DFT results

At the r2SCAN meta-GGA level, LaMg2Sn2 in P4/mmm shows a CIE L* of 79, a redness (a*) of -2, a color parameter b* of 5 and a CIELAB chroma of 5.
At the r2SCAN meta-GGA level, the Mg-Zn compound Mg$_{4}$Zn in I4/m shows a CIE L* of 97, a redness (a*) of 0.00, a color parameter b* of 0.00 and a CIELAB chroma of 0.00.